Calculated properties

Ti$_{9}$InAl$_{2}$ (P4/mmm); r2SCAN meta-GGA; elastic constant (C11) 144 GPa; elastic constant (C12) 72.8 GPa; elastic constant (C13) 83.1 GPa; elastic constant (C33) 152 GPa; elastic constant (C44) 94.4 GPa; elastic constant (C66) 95.5 GPa
YPd$_{5}$Te (P4/mmm); HISS; volume 18.2 Å³/atom
CaPd3In2 (P63/mmc), at 300 K; r2SCAN meta-GGA (remark: metallic, and in good metals electrons carry most of the heat; the lattice part leaves out scattering by electrons, so may be too high); lattice thermal conductivity (a) 1.7 W/(m K); lattice thermal conductivity (b) 1.7 W/(m K); lattice thermal conductivity (c) 1.1 W/(m K)
YPd$_{6}$Zn$_{6}$ (Immm); r2SCAN meta-GGA; states at the Fermi level 0.38 per eV per atom
K$_{2}$PdTe$_{2}$ (Immm); r2SCAN+rVV10; hole mass (along b) 0.22 m_e; hole mass (along a) 1.5 m_e; hole mass (along c) 15 m_e
Be2GeSiAs4 (I-4); r2SCAN meta-GGA; density 4.480 g/cm³; mean distance to the nearest neighbour 2.292 Å; lattice constant a 5.371 Å; lattice constant c 10.75 Å; mean distance from As to its 4 nearest neighbours 2.329 Å
BaCuIrO5 (barium copper iridium oxide) (P-1, no. 2); r2SCAN meta-GGA; magnetisation 0.046 T; spin polarisation at Fermi level 23 %
Nb10Ge7 (P-31m); r2SCAN meta-GGA; bulk modulus 186 GPa
Mn$_{7}$Ru (I4/mmm), at the lattice parameters of V$_{7}$Ru; r2SCAN meta-GGA; mean distance to the nearest neighbour 2.572 Å; mean distance from the Mn site to its first shell of neighbours 2.651 Å
Co6NiAs4 (P-6m2); r2SCAN meta-GGA; nearest neighbours (Co–As) 2.22 Å; nearest neighbours (Ni–As) 2.66 Å
NaCa$_{3}$RuO$_{6}$ (R-3c); r2SCAN meta-GGA; elastic constant (C11) 185 GPa; elastic constant (C12) 84.6 GPa; elastic constant (C13) 64.0 GPa; elastic constant (C33) 222 GPa; elastic constant (C44) 72.4 GPa; elastic constant (C14) 5.1 GPa
ZrZnGe (P4/nmm); r2SCAN meta-GGA; formation energy -0.55 eV/atom
LaRhIrP$_{2}$ (P4/nmm); r2SCAN meta-GGA; interband ε2 (0.5 eV) 46; interband ε2 (0.75 eV) 30; interband ε2 (1 eV) 25; interband ε2 (1.25 eV) 21; interband ε2 (1.5 eV) 17; interband ε2 (2 eV) 15
ordered Mo$_{0.25}$W$_{0.75}$O$_{3}$ (Cm); DFT (PBEsol) (remark: doubtful: the cell and its end members may not have kept one structure); energy of mixing from WO3 and MoO3 in the P-421m structure 1.478 meV/atom
Zr$_{5}$CuSb$_{3}$ (P6$_{3}$/mcm); r2SCAN+rVV10; density 7.94 g/cm³; energy above competing phases -63 meV/atom; cohesive energy 5.52 eV/atom; states at Fermi level 0.45 per eV per atom
CaY2HfAs4 (P2/m), Sc substituting for Hf, 1 in 4; r2SCAN meta-GGA; substitution energy -0.40 eV
CsNbB$_{2}$O$_{6}$ (Pmn2$_{1}$); r2SCAN with the gap of HSE06, with independent particles; highest principal refractive index at 450 nm 1.85
Pr(NH$_{2}$SO$_{3}$)$_{3}$·2H$_{2}$O (P-1); r2SCAN+rVV10; electrons per atom (filled shells, S 3p) 1.3; band centre from the valence band top (filled shells, S 3p) -6.23 eV; electrons per atom (filled shells, O 2p) 4.9; band centre from the valence band top (filled shells, O 2p) -2.75 eV
AcMg$_{3}$Sb$_{3}$ (R-3); r2SCAN+rVV10; volume 32.2 Å³/atom
Rb$_{3}$BaCe$_{2}$S$_{6}$ (C2/m); r2SCAN+rVV10; log moment slope with log volume 0.33; hydrostatic bulk modulus 38.9 GPa
Sr$_{2}$CuGa$_{3}$ (Fmmm); r2SCAN meta-GGA; shear modulus 27.2 GPa; Young's modulus 68.3 GPa; Poisson ratio 0.26; density 5.02 g/cm³; hydrostatic bulk modulus 44.6 GPa; universal anisotropy index 0.51
RaCaSi (P4/nmm); r2SCAN meta-GGA; formation energy -0.46 eV/atom
Gd2MoO6 (I41/acd), at 600 K; r2SCAN meta-GGA; lattice thermal conductivity within one 100 nm grain (a) 2.1 W/(m K); lattice thermal conductivity within one 100 nm grain (b) 2.1 W/(m K); lattice thermal conductivity within one 100 nm grain (c) 1.1 W/(m K)
Er$_{2}$Be$_{2}$GeO$_{7}$ (P-42$_{1}$m); r2SCAN meta-GGA; largest n3r 0.61 pm/V; largest n3r over the permittivity along the field 0.05 pm/V
Mg2SnO4 (P4122), at 600 K; r2SCAN meta-GGA; frequency below which heat is carried (50%) 65 cm-1; frequency below which heat is carried (90%) 120 cm-1
Zn$_{5}$In$_{2}$S$_{8}$ (I-4m2), temperature: 600 K; r2SCAN meta-GGA; frequency below which heat is carried in 100 nm grains (50%) 49 cm-1; frequency below which heat is carried in 100 nm grains (90%) 84 cm-1
ordered Ta$_{2.5}$Nb$_{0.5}$C$_{2}$ (C2/m); r2SCAN meta-GGA; mean interband ε2 from 800 to 2500 nm 34
silver chromate (Ag$_{2}$CrO$_{4}$) (Fd-3m), holes; HSE06 with spin–orbit coupling; highest power factor over relaxation time (300 K) 14 ×10¹⁰ W/(m K² s); highest power factor over relaxation time (600 K) 34 ×10¹⁰ W/(m K² s); highest power factor over relaxation time (900 K) 46 ×10¹⁰ W/(m K² s)
PtSSe (P3m1), neutral Se$_{i}$ center, supercell of 36 atoms; DFT-LDA; density of states within about 0.4 eV of the Fermi level 0.210 states/eV per atom
RbGdSe$_{2}$ (P6$_{3}$/mmc); r2SCAN+rVV10; magnetic moment 0.00 μB/atom
CeTaV$_{2}$O$_{6}$ (R3); r2SCAN+U; site moments (Ce) 0.94 μB
Cs3Ta(O2)4 (I-42m); r2SCAN meta-GGA; largest Pockels coefficient 1.56 pm/V; largest n3r 7.09 pm/V; largest n3r over the permittivity along the field 0.74 pm/V